Simulation summary

DFT-r2SCAN run on Cu4Ti2Zn [Immm, no. 71] finished: unit cell volume (Z = 2) = 184.2 Å³
r2SCAN+rVV10 run on LaIr4Sn2GeSb9 [P1] finished: unit cell volume (17 atoms) = 398.3 Å³, volume per atom = 23.43 Å³
DFT-r2SCAN run on RbZr6O12 [R-3] finished: unit cell volume (hexagonal axes, 57 atoms) = 853.3 Å³
PET-MAD-S 1.6 (machine-learned potential) run on Bi2InSr [P4/mmm, no. 123] finished: unit cell volume = 124.8 Å³, number of formula units Z = 1
r2SCAN+rVV10 run on CaI2O6 [C2/c, no. 15] finished: unit cell volume = 542.1 Å³, number of atoms in the cell = 36, volume per atom = 15.06 Å³
PET-MAD-S 1.6 (machine-learned potential) run on Al3Ge3H3Pb2Sr [R3, no. 146] finished: unit cell volume (hexagonal axes) = 716.5 Å³, number of formula units Z = 3
MACE-MPA-0 (machine-learned potential) run on Heusler InMgNi2 finished: unit cell volume = 237.5 Å³, number of formula units Z = 4, volume per atom = 14.84 Å³
DFT-PBEsol run on MgCdInBi [Pmmm] finished: unit cell volume (Z = 1) = 99.07 Å³
DFT-r2SCAN run on Ag4F5Li3 [P-3m1, no. 164] finished: unit cell volume = 136.8 Å³, number of atoms in the cell = 12, volume per atom = 11.40 Å³
DFT-r2SCAN run on MoTa2 [P4/nmm, no. 129] finished: unit cell volume (6 atoms) = 102.8 Å³
r2SCAN+rVV10 run on BaGaGe [P63/mmc, no. 194] finished: unit cell volume = 329.0 Å³, number of formula units Z = 4, volume per atom = 27.42 Å³
SCAN run on YGa2 [P6/mmm] finished: unit cell volume (Z = 1) = 61.86 Å³
r2SCAN+D3 run on Ag2I3O11V [Pbca, no. 61] finished: unit cell volume (Z = 8) = 1904 Å³
DFT-r2SCAN run on HfOS [P213, no. 198] finished: unit cell volume = 182.9 Å³, number of formula units Z = 4
DFT-r2SCAN run on BaAlSiF [P4/nmm] finished: unit cell volume (8 atoms) = 174.5 Å³
DFT-r2SCAN run on As2CaLi4 [R-3m, no. 166] finished: unit cell volume (hexagonal axes, 21 atoms) = 376.5 Å³
DFT-r2SCAN run on CdF6Pd [R-3, no. 148] finished: unit cell volume (hexagonal axes) = 324.2 Å³, number of formula units Z = 3
DFT-PBEsol run on Au3Pt [Pmmm, no. 47] finished: unit cell volume = 65.85 Å³, number of atoms in the cell = 4
r2SCAN+rVV10 run on CsNi3S4 [P6/mmm, no. 191] finished: unit cell volume = 180.2 Å³, number of atoms in the cell = 8
r2SCAN+rVV10 run on HNaSb2Sr3 [Immm, no. 71] finished: unit cell volume = 409.4 Å³, number of atoms in the cell = 14
DFT-r2SCAN run on LiNbPtZn [F-43m, no. 216] finished: unit cell volume (Z = 4) = 232.5 Å³
DFT-r2SCAN run on AgInLa [Imm2, no. 44] finished: unit cell volume (Z = 4) = 317.4 Å³
DFT-r2SCAN run on PTi2 [I4/mmm, no. 139] finished: unit cell volume = 176.0 Å³, number of formula units Z = 4
LAK run on Ge2MgO6Te [Fm-3m, no. 225] finished: unit cell volume = 482.2 Å³, number of atoms in the cell = 40
DFT-r2SCAN run on MgLi2SiS4 [P1] finished: unit cell volume (16 atoms) = 332.9 Å³
r2SCAN+D4 run on AlCl4Ga [Pnma, no. 62] finished: unit cell volume = 659.5 Å³, number of atoms in the cell = 24
PBE+D3 run on CsKH2F4 [I422] finished: unit cell volume = 265.5 Å³, number of formula units Z = 2
DFT-PBEsol run on Ag2CSr2Te [P-6m2, no. 187] finished: unit cell volume (Z = 1) = 143.5 Å³
DFT-PBE run on O4SiSn [P2, no. 3] finished: unit cell volume (18 atoms) = 285.0 Å³
DFT-r2SCAN run on Nb3Ru [C2/m, no. 12] finished: unit cell volume = 133.7 Å³, number of formula units Z = 2
DFT-r2SCAN run on Li2Si [R-3m, no. 166] finished: unit cell volume (hexagonal axes, 18 atoms) = 301.9 Å³
DFT-r2SCAN run on O8VW3 [Immm, no. 71] finished: unit cell volume (Z = 2) = 264.1 Å³, volume per atom = 11.01 Å³